Within r2SCAN, In migration by the interstitial mechanism in Al2O3 in C2/m (θ-phase, charge +1) is found to have a migration energy along [0 1 0] of 1.03 eV, an upper bound on the migration barrier in the (1 0 0) plane of 2.71 eV and an upper bound for the barrier height of long-range 3-D migration of 2.80 eV.